First-principles data

In experiments on Al1 Ni3 (Cu3Au type, Pm-3m), the Sommerfeld coefficient is 10.74 ×10⁻⁴ k_B/K per atom (zero field, fit with spin-fluctuation term, low-temperature heat capacity). PBEsol+DMFT predicts that Al1 Ni3 (Fm-3m) has an electronic heat capacity coefficient γ of 7.172 mJ/(mol K²).
r2SCAN meta-GGA predicts that Mn1 Ni4 (I4/m) has an energy above hull of 54 meV/atom, a cohesive energy of 4.48 eV/atom, a states at Fermi level of 0.73 per eV per atom, an unenhanced Sommerfeld coefficient of 8.65 mJ/(mol K²) and a density of 8.66 g/cm³.
PBEsol+DMFT gives Co1 Fe1 Mn2 (R3m) an electronic heat capacity coefficient γ of 24.776 mJ/(mol K²).
r²SCAN, quasi-harmonic to first order, at constant pressure, with the electrons' part, if any gives Be2 Mg1 N2 (P-3m1) a heat capacity at constant pressure at 300 K by r2SCAN of 73.0 J/(mol K).
r2SCAN meta-GGA gives τ-boride U2Co21B6 an energy above hull of 6 meV/atom, a cohesive energy of 5.26 eV/atom, a states at Fermi level of 0.84 per eV per atom, an unenhanced Sommerfeld coefficient of 57.1 mJ/(mol K²), a density of 10.05 g/cm³ and a formation energy with spin-orbit coupling of -0.197 eV/atom.
r2SCAN meta-GGA predicts that Ni9 Si2 V1 (P4/mmm) has an energy above hull of 8 meV/atom, a cohesive energy of 5.01 eV/atom, a states at Fermi level of 0.39 per eV per atom, an unenhanced Sommerfeld coefficient of 11.0 mJ/(mol K²) and a density of 8.33 g/cm³.
r2SCAN meta-GGA gives Co1 Pt1 Sc4 (C2/c) an energy above hull of 62 meV/atom, a cohesive energy of 4.98 eV/atom, a states at Fermi level of 0.80 per eV per atom, an unenhanced Sommerfeld coefficient of 11.40 mJ/(mol K²), a density of 6.02 g/cm³ and a formation energy with spin-orbit coupling of -0.560 eV/atom.
r2SCAN meta-GGA gives Y4MgRu2Ag (R-3m) an energy above hull of 71 meV/atom, a cohesive energy of 4.48 eV/atom, a states at Fermi level of 0.64 per eV per atom, an unenhanced Sommerfeld coefficient of 12.16 mJ/(mol K²) and a density of 6.54 g/cm³.